Ga2TeS [P2/m] by PET-MAD-S 1.6+D3(BJ) (machine-learned potential) => volume of the unit cell (8 atoms) 206.3 Å³
Mg2ZrTiO6 [C2/m] by HSE06 => cell volume 217.8 Å³, number of atoms in the cell 20
Ca2SnO4 [Cmce] by MACE-MPA-0 (machine-learned potential) => volume of the conventional unit cell 393.0 Å³, number of formula units Z 4
SnHfO3 [R-3c] by r2SCAN => unit cell volume (hexagonal axes) 409.4 Å³, number of atoms in the cell 30, volume per atom 13.65 Å³
CsCdZn3As3 [Pmm2] by PBEsol => unit cell volume 189.9 Å³, number of formula units Z 1, volume per atom 23.73 Å³
FrK4H5 [C2/m] by r2SCAN+rVV10 => unit cell volume 487.2 Å³, number of atoms in the cell 20
Cs2Rb2HFBr2 [P2/m] by LDA => cell volume 255.7 Å³, number of formula units Z 1
merenskyite (PdTe2) by PET-MAD-S 1.6 (machine-learned potential) => unit-cell volume 75.88 Å³, number of atoms in the cell 3
Sc2InGaSe6 [P-6m2] by PBEsol => unit cell volume 252.2 Å³, number of formula units Z 1
CaAg2SnS4 [I-42m] by r2SCAN => cell volume (16 atoms) 409.5 Å³, volume per atom 25.60 Å³
SrPbPBr [Pmm2] by r2SCAN => unit cell volume (Z = 1) 167.7 Å³, volume per atom 41.94 Å³
Rb2YScSe4 [P2/m] by HSE06 => unit cell volume 233.5 Å³, number of atoms in the cell 8, volume per atom 29.18 Å³
Ca2Nb2O7 [C2/m] by PET-OMAD-S (machine-learned potential) => unit cell volume 348.6 Å³, number of formula units Z 2, volume per atom 15.84 Å³
NbRu2Al [P4/mmm] by LDA => conventional cell volume 56.47 Å³, number of formula units Z 1
ZnIn2S4 [R3m] by r2SCAN+D3(BJ) => conventional cell volume (hexagonal axes, 42 atoms) 952.0 Å³, volume per atom 22.67 Å³
MnRu2Ga [R-3m] by CHGNet 0.3.0 (machine-learned potential) => unit cell volume (hexagonal axes) 162.5 Å³, number of formula units Z 3
Sr2NbSnO6 [P4/mmm] by MACE-MPA-0 (machine-learned potential) => unit cell volume 138.9 Å³, number of formula units Z 1
Ga2PN [P4/mmm] by r2SCAN => unit cell volume 53.29 Å³, number of formula units Z 1, volume per atom 13.32 Å³
AuCuIn2Sb4 [P3m1] by BEEF-vdW => unit cell volume (Z = 1) 214.7 Å³
Bi5Sb3 [R3m] by r2SCAN => unit cell volume (hexagonal axes) 839.2 Å³, number of formula units Z 3
MoPd5 [Cmmm] by MEAM (force field) => conventional cell volume 177.4 Å³, number of atoms in the cell 12
CsZnAcF6 [Imma] by r2SCAN => conventional cell volume 659.9 Å³, number of formula units Z 4, volume per atom 18.33 Å³
YTiNbIr2 [I-4m2] by r2SCAN => unit cell volume 198.3 Å³, number of formula units Z 2
ThCu2Sb2 [P-3m1] by PBEsol => conventional cell volume 113.4 Å³, number of atoms in the cell 5